Computed values

Q: What does r2SCAN+rVV10 give for C4H18Cl6Hg3N2O2S2 [P-1]?
A: The CB effective mass mn* within the layers is 1.1 m_0, the electron density-of-states effective mass is 1.4 m_0, the effective conduction band density of states (300 K) is 4e+19 cm^-3, the E_CB2 − E_CB1 is 0.60 eV, the hole effective mass mp* is 4.2 m_0 and the intralayer hole effective mass is 3.5 m_0.

Q: What does r2SCAN+rVV10 give for F2HgN2 [C2/m]?
A: The CB effective mass mn* within the layers is 0.66 m_0, the electron density-of-states effective mass is 1.4 m_0, the effective conduction band density of states (300 K) is 4.2e+19 cm^-3, the E_CB2 − E_CB1 is 3.01 eV, the hole effective mass mp* is 3.2 m_0 and the intralayer hole effective mass is 2.2 m_0.

Q: What does r2SCAN+U+rVV10 give for Cl2FeO2Sn2 [C2/m]?
A: The CB effective mass mn* within the layers is 0.35 m_0, the electron density-of-states effective mass is 0.97 m_0, the effective conduction band density of states (300 K) is 2.4e+19 cm^-3, the energy difference from the first conduction band to the next with the same spin is 0.61 eV, the hole effective mass mp* is 2.4 m_0 and the intralayer hole effective mass is 2.7 m_0.

Task: estimate the r2SCAN+rVV10 result for As2Se3 [P21/m].
Answer: CB effective mass mn* within the layers 0.15 m_0, electron density-of-states effective mass 0.26 m_0, effective conduction band density of states (300 K) 3.3e+18 cm^-3, E_CB2 − E_CB1 0.29 eV, hole effective mass mp* 0.50 m_0 and intralayer hole effective mass 0.49 m_0

Q: What does r2SCAN+rVV10 give for CdCs2P2Zn [Ibam]?
A: The CB effective mass mn* within the layers is 0.20 m_0, the electron density-of-states effective mass is 0.37 m_0, the effective conduction band density of states (300 K) is 5.6e+18 cm^-3, the E_CB2 − E_CB1 is 1.03 eV, the hole effective mass mp* is 0.68 m_0 and the intralayer hole effective mass is 0.46 m_0.

Q: What does r2SCAN+rVV10 give for U2O3Br4 [C2/m]?
A: The CB effective mass mn* within the layers is 6.1 m_0, the electron density-of-states effective mass is 10 m_0, the effective conduction band density of states (300 K) is 8.4e+20 cm^-3, the energy difference from the first conduction band to the next with the same spin is 0.00 eV, the hole DOS mass mdh is 41 m_0 and the effective density of states at the valence band edge at 300 K is 6.5e+21 cm^-3.

Task: estimate the r2SCAN result for F7SnTa [P21/m].
Answer: CB effective mass mn* within the layers 6.5 m_0, electron density-of-states effective mass 13 m_0, effective conduction band density of states (300 K) 1.1e+21 cm^-3, E_CB2 − E_CB1 0.00 eV, hole effective mass mp* 5.1 m_0 and intralayer hole effective mass 5.0 m_0

Q: What does r2SCAN+U+rVV10 give for CoF2O2 [P2/c]?
A: The CB effective mass mn* within the layers is 10 m_0, the energy difference from the first conduction band to the next with the same spin is 0.00 eV, the hole effective mass mp* is 40 m_0 and the intralayer hole effective mass is 27 m_0.

Q: What does r2SCAN+U+rVV10 give for Cl2H2Mn [C2/m]?
A: The CB effective mass mn* within the layers is 1.2 m_0, the electron density-of-states effective mass is 3.3 m_0, the effective conduction band density of states (300 K) is 1.5e+20 cm^-3, the energy difference from the first conduction band to the next with the same spin is 0.93 eV, the absolute energy difference between the majority- and minority-spin conduction band edges is 1.00 eV and the hole effective mass mp* is 2.8 m_0.

Task: estimate the r2SCAN+rVV10 result for BiO3Sb [Pnnm].
Answer: CB effective mass mn* within the layers 0.58 m_0, electron density-of-states effective mass 1.8 m_0, effective conduction band density of states (300 K) 5.9e+19 cm^-3, E_CB2 − E_CB1 0.00 eV, hole effective mass mp* 1.4 m_0 and intralayer hole effective mass 0.97 m_0

Task: estimate the r2SCAN+U+rVV10 result for V3TeI4Cl3 [Cm].
Answer: CB effective mass mn* within the layers 3.0 m_0, electron density-of-states effective mass 3.3 m_0, effective conduction band density of states (300 K) 1.5e+20 cm^-3, energy difference from the first conduction band to the next with the same spin 0.02 eV, absolute energy difference between the majority- and minority-spin conduction band edges 1.53 eV and hole effective mass mp* 3.4 m_0

Task: estimate the r2SCAN+rVV10 result for HgINO3 [Pnma].
Answer: CB effective mass mn* within the layers 1.0 m_0, electron density-of-states effective mass 1.7 m_0, effective conduction band density of states (300 K) 5.4e+19 cm^-3, E_CB2 − E_CB1 0.07 eV, hole effective mass mp* 6.4 m_0 and intralayer hole effective mass 5.3 m_0

Q: What does r2SCAN+rVV10 give for PrO(NO3) [Aem2]?
A: The CB effective mass mn* within the layers is 2.8 m_0, the electron density-of-states effective mass is 3.3 m_0, the effective conduction band density of states (300 K) is 1.5e+20 cm^-3, the E_CB2 − E_CB1 is 0.02 eV, the hole effective mass mp* is 3.8 m_0 and the intralayer hole effective mass is 2.6 m_0.

Q: What does r2SCAN+rVV10 give for Cl19LiNb6 [Pmma]?
A: The CB effective mass mn* within the layers is 12 m_0, the electron density-of-states effective mass is 7.1 m_0, the effective conduction band density of states (300 K) is 4.7e+20 cm^-3, the E_CB2 − E_CB1 is 0.00 eV, the hole effective mass mp* is 5.2 m_0 and the intralayer hole effective mass is 5.2 m_0.

Q: What does r2SCAN+U+rVV10 give for Cl8CrNp2 [C2/m]?
A: The CB effective mass mn* within the layers is 28 m_0, the electron density-of-states effective mass is 9.1 m_0, the effective conduction band density of states (300 K) is 6.9e+20 cm^-3, the energy difference from the first conduction band to the next with the same spin is 0.92 eV, the absolute energy difference between the majority- and minority-spin conduction band edges is 0.22 eV and the hole effective mass mp* is 4.7 m_0.

Task: estimate the r2SCAN+rVV10 result for BF6InSr [P1].
Answer: CB effective mass mn* within the layers 0.81 m_0, electron density-of-states effective mass 1.4 m_0, effective conduction band density of states (300 K) 4.3e+19 cm^-3, E_CB2 − E_CB1 1.71 eV, hole effective mass mp* 4.1 m_0 and intralayer hole effective mass 2.8 m_0

Task: estimate the r2SCAN+U+rVV10 result for ClF3Ni [P1].
Answer: CB effective mass mn* within the layers 16 m_0, electron density-of-states effective mass 12 m_0, effective conduction band density of states (300 K) 1e+21 cm^-3, energy difference from the first conduction band to the next with the same spin 0.72 eV, hole effective mass mp* 11 m_0 and intralayer hole effective mass 17 m_0

Q: What does r2SCAN give for B2CaF8 [C2/m]?
A: The CB effective mass mn* within the layers is 0.81 m_0, the electron density-of-states effective mass is 0.76 m_0, the effective conduction band density of states (300 K) is 1.7e+19 cm^-3, the E_CB2 − E_CB1 is 0.74 eV, the hole effective mass mp* is 16 m_0 and the intralayer hole effective mass is 14 m_0.

Task: estimate the r2SCAN+rVV10 result for C9H10NO9Tb [P-1].
Answer: CB effective mass mn* within the layers 31 m_0, electron density-of-states effective mass 14 m_0, effective conduction band density of states (300 K) 1.3e+21 cm^-3, E_CB2 − E_CB1 0.00 eV, hole DOS mass mdh 17 m_0 and effective density of states at the valence band edge at 300 K 1.8e+21 cm^-3

Task: estimate the r2SCAN+rVV10 result for F3OV [P21/c].
Answer: CB effective mass mn* within the layers 6.9 m_0, electron density-of-states effective mass 12 m_0, effective conduction band density of states (300 K) 9.9e+20 cm^-3, E_CB2 − E_CB1 0.00 eV, hole effective mass mp* 5.2 m_0 and intralayer hole effective mass 3.5 m_0

Q: What does r2SCAN+rVV10 give for BiSbCl6 [P1]?
A: The CB effective mass mn* within the layers is 0.32 m_0, the electron density-of-states effective mass is 1.8 m_0, the effective conduction band density of states (300 K) is 6.3e+19 cm^-3, the E_CB2 − E_CB1 is 0.22 eV, the hole effective mass mp* is 1.7 m_0 and the intralayer hole effective mass is 1.3 m_0.

Q: What does r2SCAN+rVV10 give for orthorhombic Bi2Se3?
A: The CB effective mass mn* within the layers is 0.39 m_0, the electron density-of-states effective mass is 0.98 m_0, the effective conduction band density of states (300 K) is 2.4e+19 cm^-3, the E_CB2 − E_CB1 is 0.04 eV, the hole effective mass mp* is 1.0 m_0 and the intralayer hole effective mass is 0.76 m_0.
In the lab, Bi2Se3 (R-3m) shows a hole mass of 0.125 m_e.

Q: What does r2SCAN+rVV10 give for Br2CeO [P21/m]?
A: The CB effective mass mn* within the layers is 23 m_0, the electron density-of-states effective mass is 26 m_0, the effective conduction band density of states (300 K) is 3.4e+21 cm^-3, the E_CB2 − E_CB1 is 0.00 eV, the hole effective mass mp* is 2.9 m_0 and the intralayer hole effective mass is 2.7 m_0.